Calculated properties

At the r2SCAN+rVV10 level, K2SnSbCl (space group P3m1) shows a density of 3.48 g cm⁻³, a signed distance to the hull of all other phases (positive above) of 2 meV atom⁻¹ and a cohesive energy of the solid of 3.05 eV/atom. According to r2SCAN, V_Sr^0 in Sr3Ga3Ge2SbO14 (space group P321) (in the strontium-rich limit) has a change in total magnetic moment of 0.0 Bohr magnetons. At the HISS level, Y4CSeS2 (space group P2/m) shows a density of states within about 0.2 eV of the Fermi energy of 0.228 states/eV per atom. According to r2SCAN+rVV10, Mg5Bi2Te2 (space group P42/nmc) has an average volume per atom of 32.0 Å3/atom.